Computed values

LuNiGe (Pnma)
functional: r²SCAN
hull distance: 0.0 meV/atom
cohesive energy: 5.12 eV per atom
N(E_F): 0.45 per eV per atom
unrenormalized Sommerfeld coefficient γ_0: 3.21 mJ/(mol K²)
mass density: 10.22 g cm⁻³

triclinic Pd₄PtAu₅ (P-1)
functional: r²SCAN
hull distance: 30 meV/atom
cohesive energy: 3.99 eV per atom
N(E_F): 0.61 per eV per atom
unrenormalized Sommerfeld coefficient γ_0: 14.3 mJ/(mol K²)
mass density: 16.46 g cm⁻³
formation energy with SOC: -0.079 eV per atom

monoclinic La₄Pd₅Au₂ (P2/m)
functional: r²SCAN
hull distance: 6 meV/atom
cohesive energy: 4.80 eV per atom
N(E_F): 0.39 per eV per atom
unrenormalized Sommerfeld coefficient γ_0: 10.2 mJ/(mol K²)
mass density: 9.60 g cm⁻³
formation energy with SOC: -0.886 eV per atom

Pd3CrS4 (P-43m)
functional: r²SCAN
hull distance: 226 meV/atom
cohesive energy: 3.85 eV per atom
N(E_F): 0.65 per eV per atom
unrenormalized Sommerfeld coefficient γ_0: 12.24 mJ/(mol K²)
mass density: 4.73 g cm⁻³

hexagonal Nb₂Cr₃Si (P6₃/mmc)
functional: r²SCAN
hull distance: 94 meV/atom
cohesive energy: 4.90 eV per atom
N(E_F): 0.38 per eV per atom
unrenormalized Sommerfeld coefficient γ_0: 5.34 mJ/(mol K²)
mass density: 7.48 g cm⁻³

tetragonal CaCu₂Al₂ (I4/mmm)
functional: r²SCAN
hull distance: 109 meV/atom
cohesive energy: 3.63 eV per atom
N(E_F): 0.46 per eV per atom
unrenormalized Sommerfeld coefficient γ_0: 5.50 mJ/(mol K²)
mass density: 4.02 g cm⁻³

FeCo7 (P4/mmm)
functional: r²SCAN
hull distance: 1 meV/atom
cohesive energy: 4.77 eV per atom
N(E_F): 0.85 per eV per atom
unrenormalized Sommerfeld coefficient γ_0: 16.00 mJ/(mol K²)
mass density: 8.78 g cm⁻³

AuIBr3 (P1)
functional: r2SCAN+rVV10
hull distance: 63 meV/atom
cohesive energy: 2.02 eV per atom
N(E_F): 0.09 per eV per atom
unrenormalized Sommerfeld coefficient γ_0: 1.00 mJ/(mol K²)
mass density: 5.74 g cm⁻³
formation energy with SOC: -0.081 eV per atom

3R-calcium digermanide (CaGe2) (R-3m)
functional: r²SCAN
hull distance: 0.0 meV/atom
cohesive energy: 3.84 eV per atom
N(E_F): 0.15 per eV per atom
unrenormalized Sommerfeld coefficient γ_0: 1.05 mJ/(mol K²)
mass density: 4.29 g cm⁻³

tetragonal Ru₃RhAl₄ (P4/mmm)
functional: r²SCAN
hull distance: 9 meV/atom
cohesive energy: 5.68 eV per atom
N(E_F): 0.64 per eV per atom
unrenormalized Sommerfeld coefficient γ_0: 12.08 mJ/(mol K²)
mass density: 8.06 g cm⁻³

orthorhombic La₄SbSe₂S (Imma)
functional: r2SCAN+rVV10
hull distance: 33 meV/atom
cohesive energy: 5.63 eV per atom
N(E_F): 0.51 per eV per atom
unrenormalized Sommerfeld coefficient γ_0: 9.68 mJ/(mol K²)
mass density: 6.18 g cm⁻³
formation energy with SOC: -2.107 eV per atom

tetragonal Ba₂Ir₃PtSb₄ (P-4m2)
functional: r²SCAN
hull distance: 58 meV/atom
cohesive energy: 4.78 eV per atom
N(E_F): 0.51 per eV per atom
unrenormalized Sommerfeld coefficient γ_0: 12.1 mJ/(mol K²)
mass density: 10.86 g cm⁻³
formation energy with SOC: -0.628 eV per atom

FeRhPt14 (Amm2)
functional: r²SCAN
hull distance: 48 meV/atom
cohesive energy: 5.65 eV per atom
N(E_F): 1.22 per eV per atom
unrenormalized Sommerfeld coefficient γ_0: 46.1 mJ/(mol K²)
mass density: 19.82 g cm⁻³
formation energy with SOC: -0.048 eV per atom

RbMnBeAs2 (I-4m2)
functional: r²SCAN
hull distance: 28 meV/atom
cohesive energy: 3.20 eV per atom
N(E_F): 0.28 per eV per atom
unrenormalized Sommerfeld coefficient γ_0: 3.35 mJ/(mol K²)
mass density: 4.33 g cm⁻³

orthorhombic V₃WMn₄ (Pmmm)
functional: r²SCAN
hull distance: 83 meV/atom
cohesive energy: 4.45 eV per atom
N(E_F): 0.68 per eV per atom
unrenormalized Sommerfeld coefficient γ_0: 12.88 mJ/(mol K²)
mass density: 8.57 g cm⁻³
formation energy with SOC: -0.089 eV per atom

hexagonal Ti₆GaSn₂ (P-62m)
functional: r²SCAN
hull distance: 52 meV/atom
cohesive energy: 4.54 eV per atom
N(E_F): 0.70 per eV per atom
unrenormalized Sommerfeld coefficient γ_0: 14.85 mJ/(mol K²)
mass density: 6.02 g cm⁻³
formation energy with SOC: -0.375 eV per atom

cubic BaMg₂ (Fd-3m)
functional: r²SCAN
hull distance: 15 meV/atom
cohesive energy: 1.90 eV per atom
N(E_F): 1.25 per eV per atom
unrenormalized Sommerfeld coefficient γ_0: 8.82 mJ/(mol K²)
mass density: 3.00 g cm⁻³

orthorhombic CuMnO₂F₂ (Cmmm)
functional: r2SCAN+U+rVV10
hull distance: 111 meV/atom
N(E_F): 0.29 per eV per atom
unrenormalized Sommerfeld coefficient γ_0: 4.08 mJ/(mol K²)
mass density: 4.69 g cm⁻³

tetragonal Sr₂NiRh₃Ga₄ (P-4m2)
functional: r²SCAN
hull distance: 56 meV/atom
cohesive energy: 4.22 eV per atom
N(E_F): 0.40 per eV per atom
unrenormalized Sommerfeld coefficient γ_0: 9.5 mJ/(mol K²)
mass density: 7.32 g cm⁻³

tetragonal Sc₂IrGa (P4/mmm)
functional: r²SCAN
hull distance: 22 meV/atom
cohesive energy: 5.39 eV per atom
N(E_F): 0.40 per eV per atom
unrenormalized Sommerfeld coefficient γ_0: 3.80 mJ/(mol K²)
mass density: 8.37 g cm⁻³
formation energy with SOC: -0.873 eV per atom

Y3Rh4Si4 (Immm)
functional: r²SCAN
hull distance: 20 meV/atom
cohesive energy: 5.93 eV per atom
N(E_F): 0.46 per eV per atom
unrenormalized Sommerfeld coefficient γ_0: 11.9 mJ/(mol K²)
mass density: 6.66 g cm⁻³

orthorhombic SrCoPdAl₅ (Imm2)
functional: r²SCAN
hull distance: 58 meV/atom
cohesive energy: 4.06 eV per atom
N(E_F): 0.47 per eV per atom
unrenormalized Sommerfeld coefficient γ_0: 8.80 mJ/(mol K²)
mass density: 4.43 g cm⁻³

orthorhombic LaYPtCu (Amm2)
functional: r²SCAN
hull distance: 39 meV/atom
cohesive energy: 5.16 eV per atom
N(E_F): 0.75 per eV per atom
unrenormalized Sommerfeld coefficient γ_0: 7.08 mJ/(mol K²)
mass density: 8.58 g cm⁻³
formation energy with SOC: -0.737 eV per atom

Mn3AsN (I4/mcm)
functional: r²SCAN
hull distance: 29 meV/atom
cohesive energy: 3.95 eV per atom
N(E_F): 0.09 per eV per atom
unrenormalized Sommerfeld coefficient γ_0: 1.10 mJ/(mol K²)
mass density: 6.15 g cm⁻³